Computed values

GeBr₂ (P4₂/mnm, No. 136) / DFT-HSE06 / unit-cell volume (Z = 2): 184.9 Å³